VMoB2 (Amm2); r2SCAN meta-GGA; Fermi-level DOS projected onto V 3d orbitals (per eV per V atom) 0.99; Fermi-level DOS projected onto Mo 4d orbitals (per eV per Mo atom) 0.58; Fermi-level DOS projected onto B 2p orbitals (per eV per B atom) 0.075
Mg2 Rh4 Sn1 Ti1 (P4/mmm); r2SCAN meta-GGA; Fermi-level DOS projected onto Ti 3d orbitals (per eV per Ti atom) 0.49; Fermi-level DOS projected onto Rh 4d orbitals (per eV per Rh atom) 0.28; Fermi-level DOS projected onto Sn 5s orbitals (per eV per Sn atom) 0.017; Fermi-level DOS projected onto Sn 5p orbitals (per eV per Sn atom) 0.22
Ca2Zn5Ge3 (Ibam); r2SCAN meta-GGA; Fermi-level DOS projected onto Ca 3d orbitals (per eV per Ca atom) 0.17; Fermi-level DOS projected onto Zn 3d orbitals (per eV per Zn atom) 0.006; Fermi-level DOS projected onto Ge 4s orbitals (per eV per Ge atom) 0.019; Fermi-level DOS projected onto Ge 4p orbitals (per eV per Ge atom) 0.18
Nb6Ru5Cu (Immm); r2SCAN meta-GGA; Fermi-level DOS projected onto Nb 4d orbitals (per eV per Nb atom) 1.01; Fermi-level DOS projected onto Ru 4d orbitals (per eV per Ru atom) 0.72; Fermi-level DOS projected onto Cu 3d orbitals (per eV per Cu atom) 0.16
Ta1 Ti3 (Pmm2); r2SCAN meta-GGA; Fermi-level DOS projected onto Ti 3d orbitals (per eV per Ti atom) 1.08; Fermi-level DOS projected onto Ta 5d orbitals (per eV per Ta atom) 0.82
Ge4 Ir1 (Ccce); r2SCAN meta-GGA; Fermi-level DOS projected onto Ir 5d orbitals (per eV per Ir atom) 0.17; Fermi-level DOS projected onto Ge 4s orbitals (per eV per Ge atom) 0.034; Fermi-level DOS projected onto Ge 4p orbitals (per eV per Ge atom) 0.19
Nb5 Ta6 W1 (Immm); r2SCAN meta-GGA; Fermi-level DOS projected onto Ta 5d orbitals (per eV per Ta atom) 0.99; Fermi-level DOS projected onto Nb 4d orbitals (per eV per Nb atom) 1.17; Fermi-level DOS projected onto W 5d orbitals (per eV per W atom) 0.78
Co7 Mn2 Y3 (R-3m); r2SCAN meta-GGA; Fermi-level DOS projected onto Y 4d orbitals (per eV per Y atom) 0.34; Fermi-level DOS projected onto Mn 3d orbitals (per eV per Mn atom) 0.21; Fermi-level DOS projected onto Co 3d orbitals (per eV per Co atom) 0.67